We ran DFT-HSE06 on a titanium–nitrogen defect pair (Ti_Zr–N_O) in monoclinic ZrO2 and found that its metastable transition level above valence band (+2/+1) is 2.06 eV, its metastable transition level below conduction band (+2/+1) is 3.15 eV, its metastable transition level above valence band (+1/0) is 2.22 eV, its metastable transition level below conduction band (+1/0) is 2.99 eV, its metastable transition level above valence band (0/-1) is 1.72 eV and its metastable transition level below conduction band (0/-1) is 3.49 eV. We ran DFT-r2SCAN on Sc5HfAu6 (space group Immm, orthorhombic) and found that its nearest neighbours (Hf–Au) is 2.85 Å and its nearest neighbours (Sc–Au) is 2.88 Å. We ran DFT-r2SCAN on CaAlGe (space group P6_3/mmc, hexagonal) and found that its interband ε2 (0.5 eV) is 1.8, its interband ε2 (0.75 eV) is 3.1, its interband ε2 (1 eV) is 3.5, its interband ε2 (1.25 eV) is 14, its interband ε2 (1.5 eV) is 19 and its interband ε2 (2 eV) is 18. When KAg2SbS3 (space group P-1, triclinic) is calculated with DFT-HSE06, the calculated least direct gap is 2.70 eV. We ran HSE06 + SOC on electrons in C6H12Li2O12S2 (space group P-1) (remark: The electrons are so heavy that they may hop rather than move in bands, which the calculation assumes) and found that its highest power factor over relaxation time (300 K) is 4.0 ×10¹⁰ W/(m K² s), its highest power factor over relaxation time (600 K) is 2.8 ×10¹⁰ W/(m K² s) and its highest power factor over relaxation time (900 K) is 2.0 ×10¹⁰ W/(m K² s). When Ag2SiTe3 (space group Cc, monoclinic) is calculated with r²SCAN + SOC (remark: The undoped crystal's own electrons and holes change the coefficient by 10 μV/K or more up to 10¹⁸ per cm³ at 600 K and up to 10¹⁹ at 900 K, and the second set's often at heavier doping and lower temperature too. Those values hang on the gap, and on giving electrons and holes the same relaxation time. r2SCAN usually makes a gap too narrow. HSE06 gives these bands a gap of 0.94 eV), the undoped Seebeck coefficient (best conducting, 300 K) is -346 μV/K, the undoped Seebeck coefficient (best conducting, 600 K) is -193 μV/K, the undoped Seebeck coefficient (best conducting, 900 K) is -107 μV/K, the undoped Seebeck coefficient (second, 300 K) is -678 μV/K, the undoped Seebeck coefficient (second, 600 K) is -378 μV/K and the undoped Seebeck coefficient (second, 900 K) is -209 μV/K. When Sc2Co5SnSi2 (space group P4/mbm) is calculated with DFT-r2SCAN, the states at the Fermi level is 0.33 per eV per atom. When LaInS2 (space group R3m, rhombohedral) is calculated with r²SCAN+rVV10, the nearest neighbours (La–S) is 2.83 Å and the nearest neighbours (In–S) is 3.10 Å.